Compound & Symmetry & System & Theory & Remark & Result \\
\hline
CaZn$_3$Ga$_2$ & C2/m & - & r²SCAN & - & ε$_2$^inter(0.5 eV) 62; ε$_2$^inter(0.75 eV) 41; ε$_2$^inter(1 eV) 36; ε$_2$^inter(1.25 eV) 35; ε$_2$^inter(1.5 eV) 27; ε$_2$^inter(2 eV) 23 \\
Pt4Ga3Al & R3 & - & r²SCAN & - & bare conduction-electron plasma energy E$_p$ 3.18 eV; lowest-energy plasmon 18.18 eV; solar absorptance of an opaque sample 46 %; visible light transmittance of a 10 nm film 21 %; energy width ΔE of the hyperbolic window 0.00 eV; average imaginary part of the interband relative permittivity (800–2500 nm) 26 \\
LiNiI4 & P2/m & - & HSEsol & - & maximum site-projected spin moment 1.363 μ_B \\
ZrRuC & P-62m & - & r²SCAN & - & rigidity modulus 132 GPa; Young's modulus 338 GPa; negative ratio of transverse to axial strain 0.28; density 8.95 g/cm³; bulk modulus 260 GPa; universal anisotropy 0.03 \\
AuSc$_6$S$_4$ & Cmcm & - & r²SCAN & - & bare conduction-electron plasma energy E$_p$ 2.91 eV; minimum unscreened ħω_p over polarizations 1.96 eV; lowest-energy plasmon 12.29 eV; −ε$_1$/ε$_2$ at 633 nm 0.42; solar absorptance of an opaque sample 44 %; visible light transmittance of a 10 nm film 46 % \\
CaMnSbO$_6$ & P$\bar{3}$1c & - & r²SCAN+U & - & rms vibrational amplitude of calcium in the c direction at 298 K 0.081 Å; rms thermal displacement of Ca atoms normal to the c axis at 298 K 0.096 Å; rms vibrational amplitude of manganese in the c direction at 298 K 0.096 Å; rms thermal displacement of Mn atoms normal to the c axis at 298 K 0.069 Å; rms vibrational amplitude of antimony in the c direction at 298 K 0.085 Å; rms thermal displacement of Sb atoms normal to the c axis at 298 K 0.072 Å \\
Pd$_7$Cd & Fm$\bar{3}$m & - & HSE & without LO-TO splitting & highest phonon wavenumber at q = 0 (without LO–TO splitting) 215 cm-1 \\
ErTmF$_6$ & Fm$\bar{3}$m & - & r²SCAN & - & m$_e$* (DOS) 0.64 m0; effective conduction band density of states (300 K) 1.3e+19 cm⁻³; gap to the next-higher conduction band 1.28 eV \\
Ca2W3O8 & Cm & electrons & HSE06 with spin–orbit coupling & - & thermopower at 600 K for a doping level of 1e+18 cm⁻³ -796 uV/K; thermopower at 600 K for a doping level of 1e+19 cm⁻³ -597 uV/K; thermopower at 600 K for a doping level of 1e+20 cm⁻³ -399 uV/K; thermopower at 600 K for a doping level of 1e+21 cm⁻³ -197 uV/K \\
FeRh$_4$Ge$_2$ & R$\bar{3}$m & - & r²SCAN & metallic, and in good metals electrons carry most of the heat & Pugh's ductility index (B/G) 2.43; speed of longitudinal sound waves 5.59 km/s; sound velocity v$_T$ (shear mode) 2.88 km/s; Debye sound velocity v$_D$ 3.23 km/s; Θ$_D$ 395 K; minimum lattice thermal conductivity κ$_{min}$ 1.1 W/m·K \\
Cs$_2$Zn$_3$Sn$_2$ & R$\bar{3}$m & - & r²SCAN & - & formation energy -0.08 eV atom⁻¹ \\
ZnNiP2O7 & P-1 & - & r²SCAN+U shifted to the HSE06 gap & - & n(589 nm) at 29° from c 1.70; RI at 589 nm (vibration direction 46° from a) 1.72; RI at 589 nm (vibration direction 29° from b) 1.74 \\
Ba6Sb2PN & P21/c & - & r²SCAN+rVV10 & - & Bader volume averaged over Ba sites 31.4 Å³; Bader volume averaged over Sb sites 62.7 Å³; Bader volume averaged over P sites 39.9 Å³; Bader volume averaged over N sites 21.5 Å³ \\
ZnSiP & C2/m & - & r²SCAN & - & formation energy -0.18 eV atom⁻¹ \\
Si$_3$GeC$_6$ & Cm & - & HSE & - & computed bandgap 1.48 eV \\
Ca$_6$Au$_5$Bi & Cmmm & - & r²SCAN & - & Bader volume averaged over Ca sites 14.1 Å³; Bader volume averaged over Au sites 34.1 Å³; Bader volume averaged over Bi sites 41.1 Å³ \\
film of YRh$_2$(111) (Fd$\bar{3}$m) on boron nitride (0001) (P6$_3$/mmc) & - & - & r²SCAN+rVV10 & - & minimum atom–atom distance between film and substrate 2.23 Å; interface dipole potential step ΔV 0.354 eV \\
Re2ThK2N6 & C2/m & - & r²SCAN with spin–orbit coupling & - & spin splitting of the valence band 0.00 meV; valence-band spin-splitting coefficient α 0.00 eV Å; spin splitting of the conduction band 0.00 meV; spin-splitting strength α in the conduction band 0.00 eV Å \\
cubic Sc$_2$O$_3$ & Ia$\bar{3}$ & Si$_{Sc}$–H$_{i}$ pair & HSE & - & metastable charge-state transition level (+2/+1) referenced to the VBM 4.92 eV; metastable charge-state transition level (+2/+1) under the CBM 0.77 eV; metastable charge-state transition level (+1/0) referenced to the VBM 2.53 eV; metastable donor ionization energy (+1/0) 3.17 eV; metastable acceptor ionization energy (0/-1) 5.60 eV; metastable charge-state transition level (0/-1) under the CBM 0.09 eV \\
Fe6Ga2Al & C2/m & - & r²SCAN & - & maximum local moment m$_{max}$ 2.70 μ_B; spontaneous magnetization 1.57 T; absolute spin polarisation at the Fermi level 12 %; energy gain of the FM state over the most stable alternative spin configuration 66 meV per magnetic atom \\
Sr$_2$MnTeO$_6$ & I4/m & (001) slab, terminated by a half-occupied layer of Sr over O & r²SCAN+U & - & occupied surface-state energy relative to the VBM 0.24 eV; offset of the empty surface band minimum below the bulk CBM 0.52 eV; mean of the two principal surface stresses (tension positive) 0.0 N/m \\
Sc2FeCuC & P4/mmm & - & r²SCAN & - & NN Fe–C separation 1.82 Å; NN Sc–C separation 2.27 Å; NN Sc–Cu separation 2.91 Å \\
GdNiSb & F$\bar{4}$3m & at 300 K & r²SCAN & - & lattice thermal conductivity 6.8 W/m·K; lattice thermal conductivity κ$_l$ in the absence of isotopic disorder 7.0 W/m·K; lattice thermal conductivity at a grain size of 100 nm 5.0 W/m·K; lattice thermal diffusivity (D$_{lat}$) 3.7 mm²/s; ρc_v 1.85 MJ/(m³ K); heat-capacity-weighted mean anharmonic linewidth relative to frequency (%) 1.2 \\
SnTaTe$_2$ & P6$_3$/mmc & - & r²SCAN+rVV10 & - & ε$_2$^inter(3 eV) 11; ε$_2$^inter(5 eV) 10 \\